Q: What does r2SCAN+rVV10 give for glassy Si₀.₁₀₅C₀.₈₉₅:H (5 at.% H, density 2.803 g/cm³) (remark: a learned potential made the glass; this method failed its lab check; its conductivities tend to be low)?
A: The thermal conductivity at 600 K from Allen-Feldman theory is 2.20 W m-1 K-1.

Q: What does HSE06+SOC give for cadmium(II) telluride?
A: The undoped thermopower S at 900 K with relaxation time inversely proportional to the DOS is -707 uV/K.

Task: estimate the r2SCAN+rVV10 result for a (100)-oriented surface of tetragonal AcIr₂In₂ intermetallic in P4/nmm.
Answer: vacuum work function 3.81 eV

Q: What does r2SCAN+U give for orthorhombic Ba₂Co(SeO₃)₂Cl₂ in Pnnm (at 300 K)?
A: The a-axis lattice thermal conductivity is 1.4 W m-1 K-1, the lattice thermal conductivity along the b axis is 0.88 W m-1 K-1 and the phonon thermal conductivity parallel to c is 1.8 W m-1 K-1.

Task: estimate the DFT (r2SCAN) result for InGaF4 in C2/c.
Answer: E_above_hull 31 meV atom⁻¹, cohesive energy Ec 3.99 eV per atom and mass per unit volume 4.62 g cm⁻³

Q: What does DFT (r2SCAN) give for rhombohedral Sn₇S₂Se₂Te₃ in R-3m (+2.4% biaxial strain in the (0001) plane, other dimensions held)?
A: The average nearest-neighbor distance is 3.068 angstrom, the shortest bond length from S to its first coordination sphere is 2.991 angstrom and the first-shell S bond distance (max.) is 3.002 angstrom.

Task: estimate the hybrid DFT (HSE06) result for bcc titanium.
Answer: computed bandgap 0.00 eV
Experimentally, it has a band gap of 0 eV (β (bcc), metallic, no gap).

Q: What does DFT-PBEsol give for tetragonal In₄NP₂As in P-4m2?
A: The heat of formation is -0.04 eV per atom.